Calculated properties

Na₂GeS₃ [Cmc2₁] by r²SCAN => unit cell volume 598.8 Å³, number of atoms in the cell 24
Cd3In2GaAs3S3 [Cm] by r²SCAN => conventional cell volume (Z = 2) 622.4 Å³
La2Ge2Se [R-3m] by HSE06 => unit cell volume (hexagonal axes) 387.3 Å³, number of atoms in the cell 15
K3Cr4F12 [R-3m] by r2SCAN+U => unit cell volume (hexagonal axes, Z = 3) 819.1 Å³, volume per atom 14.37 Å³
antifluorite lithium selenide by PET-OMat-S+D3(BJ) (machine-learned potential) => cell volume V 200.0 Å³, number of atoms in the cell 12, volume per atom 16.67 Å³
Mo₄IrPt₃ [Amm2] by PBEsol => cell volume 236.4 Å³, number of formula units Z 2, volume per atom 14.77 Å³
Ta2Al [I4/mmm] by r2SCAN+SOC => conventional cell volume 103.6 Å³, number of formula units Z 2, volume per atom 17.27 Å³
Co2ZrGe2 [I4/mmm] by PET-OMat-S (machine-learned potential) => unit-cell volume (10 atoms) 147.3 Å³, volume per atom 14.73 Å³
PbHgSTe [R3m] by PBEsol => unit cell volume (hexagonal axes) 403.2 Å³, number of formula units Z 3
Zr₂N₂O [I4/mmm] by PBEsol => unit cell volume (10 atoms) 176.3 Å³, volume per atom 17.63 Å³
Sc₄Nb₄Sn₃Ge [I4mm] by r²SCAN => unit cell volume 503.4 Å³, number of formula units Z 2
CsCl-type YRh by r²SCAN => volume of the unit cell (Z = 1) 40.02 Å³
Cd₃Sn₃S₄Se₂ [C2/m] by MACE-MPA-0+D3(BJ) (machine-learned potential) => volume of the conventional unit cell 552.1 Å³, number of formula units Z 2
AcMnO₃ [Pm3̄m] by r²SCAN => conventional cell volume 62.20 Å³, number of formula units Z 1
Zn₂MnSnO₆ [C2] by r2SCAN+U+rVV10 => conventional cell volume (Z = 16) 1794 Å³
Ba₃Al₂ThO₈ [P2₁/c] by r²SCAN => volume of the unit cell (Z = 2) 468.7 Å³
LaAgMgIn₄ [P4/mmm] by WC => unit cell volume 174.8 Å³, number of atoms in the cell 7, volume per atom 24.97 Å³
AuInSTe [R3m] by PBE => volume of the unit cell (hexagonal axes, 12 atoms) 355.8 Å³
K₂Ag₂SiTe₄ [P2/c] by r2SCAN+rVV10 => cell volume (18 atoms) 562.3 Å³
BaS3 [P-421m] by r²SCAN => unit cell volume 201.5 Å³, number of formula units Z 2
Bi₅As₃Te₃ [R3m] by r2SCAN+rVV10 => unit cell volume (hexagonal axes, 33 atoms) 1001 Å³
CuAu-type MgIn by MACE-MPA-0 (machine-learned potential) => unit-cell volume (2 atoms) 47.07 Å³, volume per atom 23.54 Å³
tetragonal Mo5Si3 [I4/mcm] by PBE => volume of the conventional unit cell 461.2 Å³, number of formula units Z 4, volume per atom 14.41 Å³
SnPbS₂ [P4/mmm] by MACE-MPA-0 (machine-learned potential) => unit cell volume (4 atoms) 104.6 Å³